## CsCl-type MgAu
GGA-PBEsol results
cell volume: 34.50 Å³
number of formula units Z: 1

## Lu2ScInN4 (P4/mmm)
GGA-PBEsol results
cell volume V: 100.6 Å³
number of formula units Z: 1
volume per atom: 12.57 Å³

## Ge1 Mg1 Se3 Zn1 (No. 156)
GGA-PBEsol results
unit-cell volume (Z = 1): 121.0 Å³

## Rh3Cu7 (Cm)
GGA-PBEsol results
conventional cell volume (Z = 2): 242.6 Å³

## Hg4 S2 Se3 Zn1 (No. 44)
Stillinger-Weber (force field) results
volume of the unit cell: 515.6 Å³
number of formula units Z: 2

## Be3 N4 W1 (No. 186)
r²SCAN results
unit cell volume (Z = 2): 142.6 Å³

## Au1 F4 Mg1 (No. 14)
GGA-PBEsol results
unit cell volume (12 atoms): 150.4 Å³

## Al2 Ga3 In3 N8 (No. 156)
r²SCAN results
volume of the conventional unit cell: 202.5 Å³
number of formula units Z: 1

## As3 B2 Ga2 Sb1 (No. 8)
GGA-PBEsol results
unit cell volume: 301.9 Å³
number of formula units Z: 2

## CsTlSe2 (I4/mcm)
HSE results
conventional cell volume: 564.6 Å³
number of formula units Z: 4

## C5H7N11O6 (No. 2)
r²SCAN+D3(BJ) results
conventional cell volume (58 atoms): 565.2 Å³
volume per atom: 9.745 Å³

## cadmium hafnate (No. 148)
r²SCAN results
volume of the unit cell (hexagonal axes, Z = 6): 393.7 Å³

## Au5 W1 (No. 189)
GGA-PBEsol results
unit-cell volume (6 atoms): 101.1 Å³

## Cl4 Ir1 Sc4 (No. 15)
r²SCAN results
volume of the conventional unit cell (Z = 4): 790.6 Å³

## Al5 P3 Se3 (No. 25)
r²SCAN+rVV10 results
unit cell volume: 245.3 Å³
number of formula units Z: 1

## Cl3 F1 Mn1 Tl2 (No. 71)
r²SCAN+U+rVV10 results
unit cell volume: 342.0 Å³
number of formula units Z: 2

## LiMgAs (P4/nmm)
r²SCAN results
unit cell volume (Z = 2): 122.2 Å³

## Ca1 Ga2 (No. 191)
SevenNet-0 (machine-learned potential) results
volume of the conventional unit cell (3 atoms): 68.84 Å³

## CsRbZrF6 (P3m1)
r²SCAN results
volume of the unit cell (9 atoms): 166.0 Å³

## Pt1 Ta1 (No. 221)
GGA-PBEsol results
volume of the unit cell: 33.10 Å³
number of atoms in the cell: 2

## Nb6Mn5Ru (Immm)
r²SCAN results
unit cell volume: 347.8 Å³
number of formula units Z: 2

## Ge5C (I-4m2)
GFN1-xTB (tight binding) results
unit-cell volume (Z = 2): 242.6 Å³

## scandium vanadate (No. 63)
r²SCAN+rVV10 results
unit-cell volume: 307.8 Å³
number of atoms in the cell: 24

## Ga1 Mg2 Ru1 (No. 194)
GGA-PBEsol results
unit cell volume: 138.4 Å³
number of atoms in the cell: 8
volume per atom: 17.31 Å³

## Nb3 P4 V1 (No. 156)
WC results
cell volume (Z = 1): 122.9 Å³

## Hf2 Pb1 (No. 194)
r²SCAN results
volume of the unit cell (6 atoms): 133.0 Å³

## Al1 Cu2 Ni1 (No. 216)
r²SCAN results
unit cell volume: 186.4 Å³
number of atoms in the cell: 16
volume per atom: 11.65 Å³

## O5 Sr1 V2 (No. 59)
GGA-PBEsol results
cell volume (Z = 2): 208.2 Å³

## Pr2ScNbAs2 (P-4m2)
r²SCAN results
unit cell volume: 139.7 Å³
number of atoms in the cell: 6

## Al4NSb3 (Cm)
r²SCAN results
volume of the conventional unit cell: 401.9 Å³
number of formula units Z: 2

## C1 N2 Na7 (No. 12)
r²SCAN results
cell volume: 978.0 Å³
number of atoms in the cell: 40
volume per atom: 24.45 Å³

## Ru3Ir (Pmm2)
PET-OMat-S (machine-learned potential) results
unit cell volume: 55.73 Å³
number of atoms in the cell: 4